Simulation summary

P42/mcm AgTaF6(102) on P3121 GeO2(10-11)
functional: r²SCAN+rVV10
shortest interfacial contact distance: 1.74 Å

CDy₃S₂ [Immm, No. 71]
functional: r²SCAN
clean-limit London penetration depth (r2SCAN, with any spin-orbit correction): 53 nm
ξ_0 (clean limit, r2SCAN + any SOC correction): 2593 nm
λ_ep⟨(ħω)²⟩: 278 meV²
r2SCAN logarithmically averaged phonon energy ħω_log, with the spin-orbit coupling correction if any: 16.9 meV

ZnCuW2S8 [C2]
functional: r²SCAN+rVV10
crystal density: 4.947 g/cm^3
mean nearest-neighbour distance: 2.255 Å
cell length a: 7.465 Å
lattice parameter b: 16.19 Å
c: 5.483 Å
angle β between the conventional lattice vectors a and c: 130.3 degrees

ordered Sr₀.₅Ca₀.₅Mg [Fm3̄m, No. 225]
functional: r²SCAN
11 component of the elastic stiffness tensor in Voigt notation: 31.0 GPa
12 component of the elastic stiffness tensor in Voigt notation: 19.6 GPa
44 component of the elastic stiffness tensor in Voigt notation: 23.4 GPa

Ir₅Sc₄Y [P4/mmm, No. 123]
functional: PET-OMat-S (machine-learned potential)
K_0: 153 GPa

Ga₅RhSc [P4/mmm, No. 123], point defect Ni_Rh, 1 in 4
functional: r²SCAN+rVV10
ΔE_sub: 0.69 eV

YRh₂(111) deposited on TcP₃(100)
functional: r²SCAN+rVV10
remark: this method failed a lab check: work of separation
interfacial work of separation: 3.14 J/m^2

PdPtTe3 [R-3m]
functional: HSE
calculated fundamental gap including spin–orbit effects: 0.00 eV

α-O₇Si₂Y₂ [P1̄, No. 2], at 600 K
functional: r²SCAN
frequency at which the normalised accumulated lattice thermal conductivity for 100 nm crystallites reaches 50%: 85 cm-1
frequency at which the normalised accumulated lattice thermal conductivity for 100 nm crystallites reaches 90%: 345 cm-1

Ca₅MoN₅ [Pbcm, No. 57]
functional: r²SCAN
energy above the convex hull: 9 meV/atom
cohesion energy: 4.75 eV/atom
crystal density: 3.47 g/cm^3

HLaTe₂ [P2₁/m, No. 11]
functional: PBEsol+D3(BJ)
conduction-band effective mass: 0.90 mₑ

amorphous SiN₁.₃₃₃, point defect Nᵢ, mean over sites
functional: HSE
remark: this method failed its lab check in oxides; a learned potential made the glass
Hubbard correlation energy U_eff of the center with charge 0: 0.49 eV
Hubbard correlation energy U_eff of the center with charge -1: 1.91 eV
Hubbard correlation energy U_eff of the center with charge -2: -0.89 eV

Al₅As₄GaSb₂ [P3m1, No. 156]
functional: HSE
ΔE_f: -0.45 eV/atom

C₁₇H₉Cl₂NO₃Zn [P1̄, No. 2]
functional: r²SCAN+rVV10
calculated minimum direct energy gap: 1.81 eV

F₃O₃V₂ [Cm, No. 8]
functional: r²SCAN+U+rVV10
hole mass along an axis tilted 4° from [101]: 2.0 mₑ
hole mass along an axis tilted 5° from [101̄]: 30 mₑ

FePd₅ [P6̄2m, No. 189]
functional: r²SCAN
pressure shift rate of the highest-frequency vibrational mode: 3.1 cm-1/GPa
−d ln ω_max/d ln V: 2.55
γ_min for phonon modes with ω ≥ 50 cm-1: 2.3
modulus of volume elasticity: 184 GPa

BaCuF₇In [C2/c, No. 15], at 300 K
functional: r²SCAN
κ_L along a: 1.9 W/m-K
lattice thermal conductivity κ_l in the b direction: 1.7 W/m-K
c-axis lattice thermal conductivity: 1.7 W/m-K

NiO₆PuRa₂ [Fm3̄m, No. 225]
functional: HSE
calculated band-gap energy: 2.39 eV

B₆O₁₈Pb₈Zn [R3̄, No. 148]
functional: r²SCAN
average phonon frequency of the Pb atoms: 80 cm-1
average phonon frequency of the Zn atoms: 160 cm-1
average phonon frequency of the B atoms: 872 cm-1
average phonon frequency of the O atoms: 442 cm-1

CuIn₃Y₂ [Cm, No. 8]
functional: r²SCAN
5p orbital population per In atom (occupied states): 2.4
occupied In 5p band center relative to the Fermi level: -2.60 eV

MgAg2SnSe4 [I-4]
functional: PET-OMat-S (machine-learned potential)
volume: 28.2 Å3/atom

CuNaS₃Ti [Pnma, No. 62]
functional: r²SCAN
m_e* (DOS): 4.0 mₑ
electron effective density of states (Nc) at room temperature: 2e+20 cm⁻³
E_CB2 − E_CB1: 0.00 eV
hole effective mass m_p*: 1.0 mₑ
valence-band density-of-states effective mass: 2.2 mₑ
N_V (300 K): 8.1e+19 cm⁻³

Mg₂N₂Zn [C2/m, No. 12]
functional: r²SCAN shifted to the HSE06 gap
long-wavelength refractive index: 2.23
high-frequency dielectric constant ε_∞: 4.96
index of refraction at 589 nm: 2.38
Δn (long-wavelength limit): 0.295
589 nm birefringence: 0.379
photon energy hν at the 1 per micron onset of direct absorption: 1.76 eV

C15H17ClCuN2O2 [P-1]
functional: r²SCAN+rVV10
mean N Bader volume: 11.7 Å3
mean H Bader volume: 6.2 Å3
mean Cu Bader volume: 12.0 Å3
mean C Bader volume: 9.6 Å3
mean O Bader volume: 15.2 Å3
mean Cl Bader volume: 32.4 Å3